First-principles data

rhombohedral Li7Mn9Rh7O32 [#160]
functional: r²SCAN+U
conventional cell volume (hexagonal axes): 1713 Å³
number of atoms in the cell: 165

tetragonal NdPt2Si2 [#129]
functional: r2SCAN
unit cell volume (Z = 2): 177.8 Å³

orthorhombic Hg2TeS [#69]
functional: PET-MAD-S 1.6 (machine-learned potential)
cell volume V: 837.1 Å³
number of formula units Z: 8

triclinic chloryl fluoride [#2]
functional: r²SCAN+rVV10
unit cell volume: 119.0 Å³
number of atoms in the cell: 8
volume per atom: 14.87 Å³

tetragonal Mn3Ru2O10 [#136]
functional: r²SCAN+U
volume of the unit cell: 298.8 Å³
number of formula units Z: 2
volume per atom: 9.960 Å³

Ni2In-type Cu2In
functional: MACE-MPA-0 (machine-learned potential)
conventional cell volume (6 atoms): 93.29 Å³

Sc2Ge3 [Immm]
functional: r2SCAN
cell volume V: 188.9 Å³
number of formula units Z: 2

Ba2SrMg3O6 [C2]
functional: LDA
unit cell volume: 376.9 Å³
number of atoms in the cell: 24
volume per atom: 15.70 Å³

monoclinic C12H12FeO6 [#14]
functional: r²SCAN+rVV10
volume of the unit cell: 574.1 Å³
number of formula units Z: 2

tetragonal scandium orthoaluminate [#140]
functional: MACE-MPA-0+D3(BJ) (machine-learned potential)
volume of the unit cell: 187.1 Å³
number of atoms in the cell: 20

tetragonal MgMn3Ge2 [#99]
functional: r2SCAN
unit cell volume (6 atoms): 100.9 Å³
volume per atom: 16.82 Å³

orthorhombic SnSiGe2 [#31]
functional: r2SCAN
unit cell volume (8 atoms): 197.8 Å³
volume per atom: 24.72 Å³

cubic calcium magnesium silicide [#216]
functional: HSE12s
unit cell volume (Z = 4): 306.1 Å³

Sr2ZrTiO6 [C2/m]
functional: PBEsol
unit cell volume: 254.5 Å³
number of formula units Z: 2

B2 NiAl [Pm-3m]
functional: PBEsol
unit-cell volume: 23.43 Å³
number of atoms in the cell: 2
volume per atom: 11.72 Å³

tetragonal BaZnBiF [#129]
functional: PET-MAD-S 1.6+D3(BJ) (machine-learned potential)
volume of the conventional unit cell (Z = 2): 196.3 Å³
volume per atom: 24.54 Å³

Ca3Fe2Ge4 [C2/m]
functional: r2SCAN
unit cell volume (Z = 2): 371.3 Å³

rhombohedral vanadium aluminium carbide [#166]
functional: HSE06
unit cell volume (hexagonal axes, Z = 3): 142.3 Å³

Ti2Mo [C2/m]
functional: PBEsol
conventional cell volume (Z = 4): 190.1 Å³

rhombohedral trithorium tetranitride [#166]
functional: HSE06
unit cell volume (hexagonal axes): 352.6 Å³
number of atoms in the cell: 21
volume per atom: 16.79 Å³

monoclinic ZrSi5N8 [#6]
functional: GFN1-xTB (tight binding)
conventional cell volume: 168.2 Å³
number of atoms in the cell: 14

Zr3TaC2N2 [R-3m]
functional: PET-OMat-S (machine-learned potential)
volume of the conventional unit cell (hexagonal axes, Z = 3): 290.5 Å³
volume per atom: 12.10 Å³

rhombohedral silver tantalate [#161]
functional: RPBE
volume of the unit cell (hexagonal axes): 387.0 Å³
number of formula units Z: 6

rhombohedral AlPO3 [#146]
functional: r2SCAN
cell volume (hexagonal axes, Z = 3): 238.8 Å³
volume per atom: 15.92 Å³

tetragonal BaSc2Ag3 [#123]
functional: mBEEF
conventional cell volume: 142.7 Å³
number of atoms in the cell: 6
volume per atom: 23.78 Å³

cubic Ag2CuSn [#225]
functional: MACE-MPA-0 (machine-learned potential)
unit cell volume (Z = 4): 287.0 Å³

Cu7O3 [Cmce]
functional: r2SCAN
volume of the conventional unit cell: 1982 Å³
number of formula units Z: 16

tetragonal HfTiAu2 [#99]
functional: optPBE-vdW
volume of the conventional unit cell: 74.07 Å³
number of formula units Z: 1

rhombohedral InGaNSb [#160]
functional: PET-OMat-S (machine-learned potential)
volume of the conventional unit cell (hexagonal axes): 268.8 Å³
number of formula units Z: 3

trigonal HgZnS2 [#156]
functional: PBEsol
unit-cell volume: 88.80 Å³
number of atoms in the cell: 4

Pb2SiN4 [Imma]
functional: MACE-MPA-0 (machine-learned potential)
unit-cell volume (Z = 4): 361.0 Å³

tetragonal strontium thioindate [#97]
functional: PBEsol
unit-cell volume (14 atoms): 352.3 Å³